r2SCAN+rVV10 gives a hexagonal molybdenum phosphide (0001)/tetragonal copper indium sulfide (101) stack a shortest nearest-neighbour distance across the interface of 2.40 Å and an interfacial dipole shift of -0.97 eV.
r2SCAN with HSE06 band edges predicts that a V_As center in Ga27As26N (space group P1) (1a position (0.87, 0.5, 0.22), optimal growth conditions for forming this defect) has a formation energy E_f of the defect with charge +3 for a Fermi level at the top of the valence band of 2.11 eV, a formation energy E_f of the defect with charge +2 for a Fermi level at the top of the valence band of 2.21 eV, a formation energy E_f of the defect with charge +1 for a Fermi level at the top of the valence band of 1.97 eV, a formation energy E_f of the defect with charge 0 for a Fermi level at the top of the valence band of 2.69 eV, a formation energy E_f of the defect with charge -1 for a Fermi level at the top of the valence band of 3.18 eV and a formation energy E_f of the defect with charge -2 for a Fermi level at the top of the valence band of 4.37 eV.
r2SCAN+D3(BJ) gives Sr3Ga3Ge2SbO14 (space group P321) (-1.5% biaxial strain in the (0001) plane) an E_strain of 3.389 meV atom⁻¹ and an average in-plane stress (tensile positive) of -2.760 GPa.
r²SCAN predicts that Mg2MnVO4 (space group P2/m) has a theoretical density of 4.64 g cm⁻³, a signed distance to the hull of all other phases (positive above) of 65 meV atom⁻¹ and a cohesive energy of the solid of 5.34 eV/atom.
B3LYP predicts that MgTe (space group F-43m) has a calculated min. direct gap of 3.715 eV. Experiment gives it a band gap of 3.4 eV (zincblende, direct, low temperature).
HSE06 gives Sr3GaIrO7 (space group Cm) a highest Ir on-site moment magnitude within atom-centered spheres of 0.82 μB and a highest O on-site moment magnitude within atom-centered spheres of 0.28 μB.
r2SCAN+rVV10 gives P4S3 (space group Pnma) a modulus of rigidity (G) of 6.0 GPa, an elastic modulus of 15.2 GPa, a lateral contraction ratio ν of 0.26, a theoretical density of 2.15 g cm⁻³, an inverse volume compressibility of 10.7 GPa and a universal anisotropy index A^U of 0.74. When P4S3 (phase not stated) is measured, the density is 2.03 g/cm³ (290 K, orthorhombic). When P4S3 (α, Pnma) is measured, the bulk modulus is 5.9 GPa (298 K, isothermal).
r²SCAN gives Rb2ZrO3 (space group Cmcm) a ⟨q_Bader⟩(Rb) of 0.84 e, a ⟨q_Bader⟩(Zr) of 2.48 e and a ⟨q_Bader⟩(O) of -1.39 e.